First-principles data

Crystal  Space group  Method  Remark  Result
AlPtMg₂  P6₃/mmc  OFR2  -  volume of the unit cell (Z = 2) 139.3 Å³
AgLi₂Sb  Cmcm  DFT-LDA  -  volume of the unit cell 303.7 Å³; number of atoms in the cell 16
Bi2CuI7  P1  r2SCAN+rVV10  -  volume of the unit cell 392.8 Å³; number of formula units Z 1; volume per atom 39.28 Å³
AgAu₃Pd₂  C2/m  DFT (PBEsol)  -  volume of the unit cell 192.5 Å³; number of atoms in the cell 12; volume per atom 16.04 Å³
magnesium silver antimonide  F-43m  DFT-LDA  -  volume of the unit cell 262.8 Å³; number of atoms in the cell 12
sphalerite-type cadmium(II) telluride  -  MS2  -  volume of the unit cell 273.9 Å³; number of atoms in the cell 8
AgAl  Pm-3m  DFT (PBEsol)  -  volume of the unit cell 32.24 Å³; number of atoms in the cell 2
Cr₄NbTi  F-43m  SevenNet-0 (machine-learned potential)  -  volume of the unit cell 330.4 Å³; number of formula units Z 4
TaMo₂TiSe₈  Pmm2  rVV10  -  volume of the unit cell (Z = 1) 264.4 Å³; volume per atom 22.04 Å³
Nb3Ni3C  Fd-3m  DFT (PBEsol)  -  volume of the unit cell (Z = 16) 1420 Å³
AlSiO3  P-31m  vdW-DF2  -  volume of the unit cell (10 atoms) 114.8 Å³
In₂Hf₅N₃  R-3m  DFT (r2SCAN)  -  volume of the unit cell (hexagonal axes, 30 atoms) 470.1 Å³
CoAsTe  P2₁/c  DFT (r2SCAN)  -  volume of the unit cell 221.2 Å³; number of atoms in the cell 12
CrCaCs₂F₆  P4/mmm  r2SCAN+U  -  volume of the unit cell 171.8 Å³; number of formula units Z 1; volume per atom 17.18 Å³
zinc tin nitride  P-4m2  PET-OMat-S+D3(BJ) (machine-learned potential)  -  volume of the unit cell 54.32 Å³; number of formula units Z 1; volume per atom 13.58 Å³
lithium orthogermanate  Cmcm  vdW-DF  -  volume of the unit cell (Z = 4) 377.8 Å³
Y₂CBr₂  R-3m  BEEF-vdW  -  volume of the unit cell (hexagonal axes) 374.9 Å³; number of atoms in the cell 15
GaScN₂  P3m1  PET-MAD-S 1.6 (machine-learned potential)  -  volume of the unit cell 51.49 Å³; number of formula units Z 1
ordered VAuAl₁.₅Ga₀.₅  Fmmm  PET-MAD-S 1.6 (machine-learned potential)  -  volume of the unit cell 473.6 Å³; number of atoms in the cell 32
Zr₄CaN₆  Cmcm  DFT (r2SCAN)  -  volume of the unit cell 572.9 Å³; number of formula units Z 4
Ni₂PdPtFe₆  P4mm  DFT (PBEsol)  -  volume of the unit cell (10 atoms) 119.9 Å³
ZnLuRbSe₃  Cmcm  r2SCAN+rVV10  -  volume of the unit cell 655.4 Å³; number of formula units Z 4
Lu3Pd2  I4/mmm  r2SCAN+rVV10  -  volume of the unit cell 218.5 Å³; number of formula units Z 2; volume per atom 21.85 Å³
caesium calcium bromide  P6₃/mmc  DFT (PBEsol)  -  volume of the unit cell 363.2 Å³; number of atoms in the cell 10
Zr₂VN₃  I4/mmm  DFT (r2SCAN)  not the ground state; doubtful  volume of the unit cell (12 atoms) 136.9 Å³; volume per atom 11.41 Å³
CdNaCsTe₂  I-4m2  HSEsol  -  volume of the unit cell 353.3 Å³; number of formula units Z 2; volume per atom 35.33 Å³
ordered Cs₀.₅Rb₀.₅K₂TeH  I4/mmm  DFT-LDA  -  volume of the unit cell (20 atoms) 606.6 Å³
GaCo₈Ca₃SrKGe₇  I4mm  r2SCAN+rVV10  -  volume of the unit cell (Z = 2) 778.7 Å³
AlGa₂ScS₆  R3  SevenNet-l3i5+D3(BJ) (machine-learned potential)  -  volume of the unit cell (hexagonal axes) 551.7 Å³; number of atoms in the cell 30
AlCd₃Pt₄  I4/mmm  DFT (PBEsol)  -  volume of the unit cell 256.9 Å³; number of atoms in the cell 16
Cu₂Li₂H  R-3m  DFT (PBEsol)  -  volume of the unit cell (hexagonal axes, Z = 3) 149.7 Å³
HgLa₂GeO₆  P4/mmm  MACE-MPA-0 (machine-learned potential)  -  volume of the unit cell 138.4 Å³; number of atoms in the cell 10